First-principles data

## Mg(IO3)2 (space group P21), at 300 K
r2SCAN results
third-order force as a percentage of the second-order force for classical thermal displacements: 16
percentage of the inverse lifetime of heat-carrying phonons due to four-phonon collisions: 8
percentage of lattice thermal conductivity from wave-like tunnelling: 11

## triclinic MgMo2O10P2 (space group P-1)
r²SCAN+U results
electric field gradient Vzz at Mg: 0.56 ×10²¹ V/m²
electric field gradient asymmetry η at the magnesium nucleus: 0.25
modulus of the magnesium nuclear quadrupole coupling e²Qq/h: 2.70 MHz
Mg NQR frequency ν_NQR (highest line): 0.798 MHz
electric field gradient Vzz at P: 1.36 ×10²¹ V/m²
electric field gradient asymmetry η at the phosphorus nucleus: 0.73

## trigonal Pt4NbS6Se4 (space group P3m1), [11-20] axis strained uniaxially by +0.8%
PBEsol+DMFT results
largest lasting magnetic moment of any d shell in the paramagnetic regime: 0.254 μB
largest instantaneous d-shell magnetic moment: 1.704 μB
mass enhancement m*/m: 1.167

## orthorhombic CsRhUS3 (cesium rhodium uranium sulfide) (space group Cmcm)
r²SCAN+rVV10 results
N_4d(EF) of Rh in states/(eV·Rh atom): 0.63
N_6d(EF) of U in states/(eV·U atom): 0.079
N_5f(EF) of U in states/(eV·U atom): 1.19
N_3p(EF) of S in states/(eV·S atom): 0.081